Calculated properties

| formula | symmetry | case | theory | remark | result |
|---|---|---|---|---|---|
| SbSe2 | C2/m | - | HSE | - | calculated least direct gap 1.13 eV; calculated band gap with spin-orbit coupling 1.04 eV |
| β-Si3N4 | P63/m | Mg on Si's site next to Ti on Si's site | PBE0 | - | binding energy (positive if they attract) (Mg_Si(0) + Ti_Si(0) → Mg_Si–Ti_Si(0)) 0.64 eV; binding energy (positive if they attract) (Mg_Si(-1) + Ti_Si(0) → Mg_Si–Ti_Si(-1)) 0.10 eV; binding energy (positive if they attract) (Mg_Si(-2) + Ti_Si(0) → Mg_Si–Ti_Si(-2)) 0.18 eV |
| BaSrNiWO6 | F-43m | at 300 K | r2SCAN+U | - | median free path (heat carriers) 2.4 nm; median speed (heat carriers) 2.4 km/s; median lifetime (heat carriers) 1.2 ps |
| HfTi2Ge | Cmcm | - | r²SCAN | - | mean Bader charge (Hf) 1.29 e; mean Bader charge (Ti) 0.38 e; mean Bader charge (Ge) -2.06 e |
| BAs | - | Zr migration by the interstitial mechanism, zinc-blende, charge 0 | RPA+ on r2SCAN's orbitals | this method missed its lab check | migration barrier (in all three dimensions) 2.34 eV |
| BaNiGa6 | P4/mmm | - | r²SCAN | - | states at the Fermi level per eV per atom of its element (Ba 5d) 0.30; states at the Fermi level per eV per atom of its element (Ni 3d) 0.26; states at the Fermi level per eV per atom of its element (Ga 4s) 0.030; states at the Fermi level per eV per atom of its element (Ga 4p) 0.21 |
| ScNb6Cl18 | R-3 | - | r2SCAN+rVV10 | - | electron mass (in the ab plane) 37 m_e; electron mass (along c) 10 m_e |
| Mg0.133Ge0.867Te | R3m | disordered solid solution | r2SCAN+rVV10 | - | mixing energy 15.2 meV/atom; interaction parameter 0.262 eV per shared site; density 5.96 g/cm³; volume above Vegard's law -0.1 % |
| Fm-3m Xe(111) on R-3m RbLaSe2(0001) | - | - | r2SCAN+rVV10 | - | work of separation 0.118 J/m²; shortest distance across 3.94 Å; interface dipole 0.283 eV |
| AgMg2InSe4 | Cm | - | r2SCAN+rVV10 | - | elastic constant (C11) 66.7 GPa; elastic constant (C12) 35.7 GPa; elastic constant (C13) 36.4 GPa; elastic constant (C22) 71.4 GPa; elastic constant (C23) 39.8 GPa; elastic constant (C33) 65.1 GPa |
| Sr2ZnBiN | P2_1/m | - | r2SCAN shifted to the HSE06 gap+SOC | - | calculated onset above band gap 0.26 eV; onset of direct absorption at 10 per μm 1.87 eV; direct absorption at 589 nm 21 per μm; efficiency of an ideal solar cell 0.5 μm thick by direct absorption 16.3 % |
| Y2TaPt4Si3 | P-4m2 | - | r²SCAN | - | absorption of a small sphere in water (400 to 700 nm) 12 μm²/μm³; absorption of a small sphere in water (700 to 1350 nm) 7.8 μm²/μm³ |
| HfTi7N8 | Fm-3m | dilute Cu solute | r²SCAN | it replaces Hf | heat of solution at saturation 2.05 eV; change of volume -3.9 Å³ per solute atom |
| La2Ir4ZnGe3 | P-4m2 | - | r²SCAN | - | field gradient Vzz (La) -3.64 ×10²¹ V/m²; field gradient's asymmetry (La) 0.63; quadrupole coupling size (La) 18.1 MHz; highest NQR line (La) 3.72 MHz; field gradient Vzz (Zn) 1.16 ×10²¹ V/m²; field gradient's asymmetry (Zn) 0.00 |
| Ba2SiTeSe3 | P21/m | - | SevenNet-l3i5+D3(BJ) (machine-learned potential) | - | bulk modulus 29 GPa |
| barium lanthanum indate | Pca2_1 | - | r²SCAN | - | field gradient Vzz (Ba) -12.9 ×10²¹ V/m²; field gradient's asymmetry (Ba) 0.44; quadrupole coupling size (Ba) 73.7 MHz; highest NQR line (Ba) 38.0 MHz; field gradient Vzz (La) 14.0 ×10²¹ V/m²; field gradient's asymmetry (La) 0.80 |
| CuFe2Ti3(PO4)6 | P1 | - | r2SCAN+U | - | electron density of states mass 8.0 m_e; effective density of conduction states at 300 K 5.6e+20 per cm³; distance to the next conduction band of its spin 0.38 eV; distance to the conduction bottom of the other spin 0.40 eV; hole density of states mass 12 m_e; effective density of valence states at 300 K 1.1e+21 per cm³ |
| CrPtPdNi | P2/m | -0.8% biaxial strain in the (010) plane | GGA-PBEsol | - | calculated band gap 0.00 eV |
| ScTe2 | P-3m1 | - | vdW-DF-cx | - | net magnetic moment 0.00 μB per atom |
| magnesium orthovanadate | R-3m | electron trapped by its own lattice distortion | r²SCAN | - | trapping energy 0.84 eV; level below conduction band 1.81 eV; distortion energy 0.97 eV; hopping barrier 0.30 eV |
| C4H4Mo2N2O6 | Pbca | - | r2SCAN+rVV10 | - | mean Bader charge (Mo) 2.83 e; mean Bader charge (C) 0.58 e; mean Bader charge (O) -0.97 e; mean Bader charge (N) -1.33 e; mean Bader charge (H) 0.12 e |
| Cs2PbCdF6 | Fm-3m | - | r²SCAN | - | distance to the next valence band 1.64 eV |
| Pb2Zn3(PO4)2(TeO3)2 | P2_1/c | - | r2SCAN shifted to the HSE06 gap | - | onset of direct absorption at 1 per μm 4.96 eV; calculated onset above band gap 0.72 eV; onset of direct absorption at 10 per μm 5.30 eV; direct absorption at 589 nm 0.00 per μm; efficiency of an ideal solar cell 0.5 μm thick by direct absorption 0.0 % |
| Ag4Zn5(100) surface | I4/mmm | 4.1 Å film | r²SCAN | - | work function 4.01 eV |
| Rb2ZnSiTe4 | I-42m | - | HSE | - | volume 34.9 Å³ per atom |
| KZn4P2As | P4/mmm | on the lattice of RbZn4P2As | HSE | - | calculated band gap 1.02 eV |
| La3Cu2S6 | I4/mmm | - | r²SCAN | - | absorption of a small sphere in water (400 to 700 nm) 4.7 μm²/μm³; absorption of a small sphere in water (700 to 1350 nm) 9.0 μm²/μm³ |
| NiAs-type IrSn | P63/mmc | at 6 GPa | GAM | - | lowest optical phonon at the zone centre (negative if imaginary) 112.8 cm⁻¹ |
| Li3U3VSe8 | R-3m | - | r²SCAN | - | states at Fermi level with spin-orbit coupling 0.28 per eV per atom |
| BaAu2Zn3 | C2/m | - | r²SCAN | - | field gradient Vzz (Ba) -7.47 ×10²¹ V/m²; field gradient's asymmetry (Ba) 0.53; quadrupole coupling size (Ba) 42.6 MHz; highest NQR line (Ba) 22.3 MHz |
| CaNi2Sb2 | C2/m | - | r²SCAN | - | interband ε2 (0.5 eV) 31; interband ε2 (0.75 eV) 15; interband ε2 (1 eV) 13; interband ε2 (1.25 eV) 18; interband ε2 (1.5 eV) 18; interband ε2 (2 eV) 12 |
| ZrP2O6F2 | P-3m1 | - | r2SCAN+rVV10 | - | vibrational free energy (50 K) 90 meV/atom; vibrational free energy (100 K) 88 meV/atom; vibrational free energy (200 K) 78 meV/atom; vibrational free energy (298 K) 62 meV/atom; vibrational free energy (600 K) -19 meV/atom; vibrational free energy (1000 K) -177 meV/atom |